First-principles data

| Compound | Symmetry | Theory | Largest thickness-shear coupling k² [%] | Largest effective transverse piezoelectric coefficient of a clamped film [C/m²] | Maximum piezoelectric energy-harvesting figure of merit (FOM) [GPa] |
|---|---|---|---|---|---|
| InAlVF<sub>6</sub> | P312 | r2SCAN+U and HSE06 | 1.2 | 0.19 | 0.55 |
| MgHgCd2Se4 | I-42m | r2SCAN+rVV10 and r2SCAN | 3.0 | 0.28 | 0.8 |
| YScSi2O7 | C2 | r2SCAN meta-GGA | 9.2 | 0.79 | 6.6 |
| Na2ZnSi2O6 | Fdd2 | r2SCAN meta-GGA | 10.1 | 0.78 | 9.7 |
| rhabdophane-type LaPO<sub>4</sub> | - | r2SCAN meta-GGA | 0.0 | 0.01 | 0 |
| Mg<sub>2</sub>SnSiAs<sub>4</sub> | I-4 | r2SCAN+rVV10 and r2SCAN | 0.4 | 0.14 | 0.2 |
| InSbS | Cm | r2SCAN+rVV10 and r2SCAN | 7.3 | 0.35 | 1.0 |
| CaZnOS | Cmc2<sub>1</sub> | r2SCAN meta-GGA | 3.3 | 0.45 | 2.5 |